crystal	symmetry	method	result
Mo3Cr4	I4/mmm	r2SCAN meta-GGA	unit cell volume 196.4 Å³; number of atoms in the cell 14
ordered ZnTe0.75Se0.25	Pmm2, #25	HSE06+D3	unit cell volume (8 atoms) 209.0 Å³
barium hexafluoronickelate(IV)	R-3m, #166	r2SCAN meta-GGA	unit cell volume (hexagonal axes, 24 atoms) 323.2 Å³
sodium metathioborate	R-3c, #167	r2SCAN meta-GGA	unit cell volume (hexagonal axes) 1475 Å³; number of atoms in the cell 72
CaTl2Br4	C2/m	HSE06 hybrid DFT	unit cell volume 511.9 Å³; number of atoms in the cell 14
ZnPtO3	Cmcm, #63	r2SCAN meta-GGA	unit cell volume 206.5 Å³; number of atoms in the cell 20
cubic strontium stannate	-	rigid-ion Morse (force field)	unit cell volume (Z = 1) 67.32 Å³; volume per atom 13.46 Å³
K2CdSiS4	I-42m, #121	HSE06 hybrid DFT	unit cell volume (16 atoms) 394.8 Å³
Al4BAs3P2	R3m, #160	PET-OMat-S (machine-learned potential)	unit cell volume (hexagonal axes, 30 atoms) 617.8 Å³; volume per atom 20.59 Å³
lead hafnate	R3m, #160	PET-MAD-S 1.6 (machine-learned potential)	unit cell volume (hexagonal axes) 215.5 Å³; number of atoms in the cell 15
germanium disulfide	P42/nmc, #137	r2SCAN+D3(BJ)	unit cell volume (Z = 2) 133.0 Å³; volume per atom 22.17 Å³
B2O3NH3	P21, #4	HSE06+D3	unit cell volume (18 atoms) 160.2 Å³; volume per atom 8.900 Å³
V2Si	I4/mcm, #140	optPBE-vdW	unit cell volume 160.9 Å³; number of atoms in the cell 12; volume per atom 13.41 Å³
1T-tin disulfide	-	PBE+D3(BJ)	unit cell volume (Z = 1) 67.54 Å³
CoNi2Fe3	P3m1, #156	DFT (PBEsol)	unit cell volume (Z = 1) 65.17 Å³; volume per atom 10.86 Å³
Hf2SiGeTe8	Pmmm, #47	DFT (PBEsol)	unit cell volume 361.6 Å³; number of formula units Z 1; volume per atom 30.13 Å³
ordered In0.5Al0.5P0.25As0.75	R3m, #160	HISS	unit cell volume (hexagonal axes) 588.9 Å³; number of atoms in the cell 24; volume per atom 24.54 Å³
K2ScBO4	I-4, #82	SevenNet-0 (machine-learned potential)	unit cell volume (16 atoms) 230.3 Å³
Cs2CdSnTe4	I-42m, #121	r2SCAN+rVV10	unit cell volume (Z = 2) 621.0 Å³
Ba3Ge4Te	Pnma, #62	r2SCAN+rVV10	unit cell volume 1099 Å³; number of formula units Z 4
ordered Ba0.5Ca0.5S	R-3m, #166	PET-MAD-S 1.6 (machine-learned potential)	unit cell volume (hexagonal axes, 12 atoms) 334.8 Å³; volume per atom 27.90 Å³
RhZn2Ga	P63/mmc	r2SCAN+SOC	unit cell volume (Z = 2) 120.9 Å³
Y2SSe2	Immm, #71	DFT (PBEsol)	unit cell volume (10 atoms) 268.5 Å³
NbMoSe3Te	P3m1	r2SCAN+rVV10	unit cell volume 136.3 Å³; number of atoms in the cell 6; volume per atom 22.72 Å³
MgZn2Te3	Cmc21, #36	DFT (PBEsol)	unit cell volume 713.2 Å³; number of atoms in the cell 24
CaBi2O4	C2/m, #12	r2SCAN+rVV10	unit cell volume 236.6 Å³; number of formula units Z 2
GdNi4C	P6/mmm	PBE+U	unit cell volume (12 atoms) 148.6 Å³
CaYSbS	R3m	PET-OMat-S (machine-learned potential)	unit cell volume (hexagonal axes) 324.8 Å³; number of formula units Z 3
AuCu2Ag	I-4m2, #119	WC	unit cell volume 114.5 Å³; number of formula units Z 2
Ga2AlAs3	P3m1, #156	PBE+D4	unit cell volume 136.5 Å³; number of formula units Z 1; volume per atom 22.76 Å³
SmSI	R-3m, #166	r2SCAN+rVV10	unit cell volume (hexagonal axes, Z = 6) 587.5 Å³
ZrTiS4	P-3m1, #164	PBE+D3(BJ)	unit cell volume 119.5 Å³; number of formula units Z 1